1. PtSn2Se6 in P-3m1: PET-MAD-S 1.6+D3(BJ) (machine-learned potential) unit cell volume (Z = 1) 218.8 Å³